{"formula": "trigonal MgZrPt2Al2", "sg": "No. 164", "xc": "r²SCAN", "electronic density of states N(EF) with SO coupling [per eV per atom]": 0.44, "atomization energy per atom with SOC [eV/atom]": 5.08}
{"formula": "hexagonal barium telluride (BaTe)", "sg": "No. 194", "xc": "r²SCAN+rVV10", "mh (∥ ab) [m0]": 0.72, "mh* along c [m0]": 0.71}
{"formula": "triclinic Ag2CdGeS2TeSe", "sg": "No. 1", "xc": "HSE06", "maximum phonon frequency at Γ (simulation cell) [cm^-1]": 365.5, "E_mix (ref. Ag2CdGeS2Te2 and Ag2CdGeS2Se2, both C2) [meV per atom]": 3.674}
{"formula": "orthorhombic BaPtSn4", "sg": "No. 63", "xc": "r²SCAN", "Sn 5p PDOS per atom integrated over occupied states": 2.7, "DOS-weighted average of E − EF over occupied Sn 5p states [eV]": -3.13}
{"formula": "RaPdCl6", "sg": "R-3m", "xc": "r²SCAN", "remark": "doubtful", "average electron effective mass [m0]": 0.58}
{"formula": "Li7Cu", "sg": "Cmmm", "case": "on the lattice of Ag7Cu", "xc": "HISS", "mean density of states in a window of roughly ±0.2 eV centred on EF [states/eV per atom]": 0.357}
{"formula": "orthorhombic Al3GaN2AsSb", "sg": "No. 25", "xc": "PBEsol", "remark": "doubtful: the cell and its end members may not have kept one structure", "E_mix (ref. Al4N2AsSb and Ga4N2AsSb, both Pmm2) [meV per atom]": -74.16}
{"formula": "rhombohedral HgZn3OTe3", "sg": "No. 160", "xc": "r²SCAN", "volume per atom [Å³/atom]": 25.7}